{"compound": "InS", "space_group": "Pnnm", "method": "r2SCAN + SOC", "n_i at 900 K [cm⁻³]": 1.2e+15}
{"compound": "AgIrS2", "space_group": "P21/m", "method": "r2SCAN + SOC", "remark": "The undoped crystal's own electrons and holes change the coefficient by 10 μV/K or more up to 10¹⁸ per cm³ at 900 K, and the second set's often at heavier doping and lower temperature too. Those values hang on the gap, and on giving electrons and holes the same relaxation time. r2SCAN usually makes a gap too narrow. HSE06 gives these bands a gap of 1.82 eV", "n_i at 600 K [cm⁻³]": 6.7e+15, "n_i at 900 K [cm⁻³]": 4.2e+17}
{"compound": "CdI2-type tin(IV) selenide", "method": "r2SCAN + SOC", "remark": "The undoped crystal's own electrons and holes change the coefficient by 10 μV/K or more up to 10¹⁸ per cm³ at 600 K and up to 10¹⁹ at 900 K, and the second set's often at heavier doping and lower temperature too. Those values, of which some even have their sign reversed, hang on the gap, and on giving electrons and holes the same relaxation time. r2SCAN usually makes a gap too narrow. HSE06 gives these bands a gap of 1.21 eV", "n_i at 600 K [cm⁻³]": 5.7e+16, "n_i at 900 K [cm⁻³]": 1.8e+18}